DFT results

According to r²SCAN, Rh₃PtSn₄ (space group No. 6) has a unscreened plasma energy of free electrons of 5.08 eV, a least unscreened plasma energy over polarisations of 3.28 eV, a lowest plasmon of 15.67 eV, a plasmonic quality −ε1/ε2 at 633 nm of 0.15, a sunlight absorbed by an opaque piece of 43 % and a daylight through a 10 nm film of 30 %.
At the r²SCAN level, InAlSn (space group F-43m) shows a unscreened plasma energy of free electrons of 4.15 eV, a lowest plasmon of 12.59 eV, a plasmonic quality −ε1/ε2 at 633 nm of 2.6, a sunlight absorbed by an opaque piece of 16 %, a daylight through a 10 nm film of 27 % and a mean interband ε2 from 800 to 2500 nm of 94.